Computed values

ZrAl2Ge in I4/mmm by r2SCAN meta-GGA → plasma frequency 4.53 eV, rms Fermi velocity 5.86 ×10⁵ m/s, resistivity times mean free path 14.7 ×10⁻¹⁶ Ω m², lowest plasma frequency 4.16 eV, highest plasma frequency 5.18 eV, resistivity times mean free path along best axis 12.1 ×10⁻¹⁶ Ω m²
silver titanium fluoride (Ag2TiF6) in P42/mnm, #136, F vacancy (VF), defect at 4f (0.25, 0.25, 0), synthesis conditions under which it forms most readily by r2SCAN with HSE06 band edges → formation energy with Fermi level at valence band top (charge +1) -0.65 eV, formation energy with Fermi level at valence band top (charge -1) 5.46 eV
zinc tin fluoride (ZnSnF6) in R-3, #148 by r2SCAN meta-GGA → electron Frohlich coupling 3.57, electron polaron binding 174 meV, electron polaron mass 1.2 m_e, hole Frohlich coupling 9.83, mean longitudinal polar phonon 46 meV
mercury manganese telluride (Hg4MnTe5) in I-4, #82 by r2SCAN+rVV10 → formation energy -0.23 eV/atom
B2FeO4 in P-1, #2 by r2SCAN+U → largest spin moment within a sphere 3.48 μB, best other order less best altermagnet -8.3 meV per magnetic atom
Mg9Sb4As2 in C2/m by HSE06+D3 → bulk modulus in HSE06 53 GPa, shear modulus in HSE06 21 GPa, Young's modulus in HSE06 57 GPa, ratio of bulk to shear modulus 2.49, shear modulus of the softest plane and direction 7.3 GPa
RhSnIrO6 in P42nm by r2SCAN meta-GGA → formation energy -1.21 eV/atom
BaNb2V2O11 in R-3m, holes by HSE06 with spin–orbit coupling → highest power factor over relaxation time (with a coefficient of at least 100 microvolt per K, 300 K) 7.8 ×10¹⁰ W/(m K² s)
AsCr2MnO8 in Cmmm, #65 by r2SCAN+U → plasma frequency 1.30 eV, rms Fermi velocity 1.86 ×10⁵ m/s, resistivity times mean free path 58.2 ×10⁻¹⁶ Ω m², lowest plasma frequency 0.83 eV, highest plasma frequency 1.50 eV, resistivity times mean free path along best axis 42.6 ×10⁻¹⁶ Ω m²
cesium gadolinium zinc telluride (CsGdZnTe3) in Cmcm, #63 by r2SCAN+rVV10 → Neel temperature 3.7 K, mean field temperature 9.3 K, Curie Weiss temperature -9.3 K, magnon bandwidth 0.69 meV, fastest magnon speed 0.51 km/s
Bi2S2Sb2SeTe3 in Cm, #8 by SevenNet-0+D3(BJ) (machine-learned potential) → shear modulus (Hill average) 10.93 GPa, Young's modulus (Hill average) 29.85 GPa, highest zone-centre vibration of the computed cell 221.8 cm⁻¹, energy of mixing from BiSbSTe2 and BiSbSSe2 in the Cm structure 9.900 meV/atom, Poisson's ratio (Hill average) 0.366
LaO2ScSe2 in Aea2, #41 by GGA-PBEsol (remark: doubtful: the gap is so narrow that the bands may be crossed or inverted) → theoretical band gap 0.14 eV
actinium ruthenium oxide (Ac2RuO5) in I4/m, #87 by r2SCAN meta-GGA → net magnetic moment 0.00 μB/atom
eta-Fe5Si3 by r2SCAN meta-GGA → nearest neighbours (Fe–Si) 2.33 Å, nearest neighbours (Fe–Fe) 2.34 Å
strontium zinc niobium oxide (Sr2ZnNbO6) in C2/m, #12 by r2SCAN meta-GGA → field gradient Vzz (Sr) -2.11 ×10²¹ V/m², field gradient's asymmetry (Sr) 0.50, quadrupole coupling size (Sr) 15.6 MHz, highest NQR line (Sr) 2.54 MHz, field gradient Vzz (Zn) -0.26 ×10²¹ V/m², field gradient's asymmetry (Zn) 0.15
Imma MgB7(001) on Pbcm CaNb2O4(010) by r2SCAN+rVV10 with HSE06 band edges → valence offset (film less substrate) -0.79 eV, conduction offset (film less substrate) -0.73 eV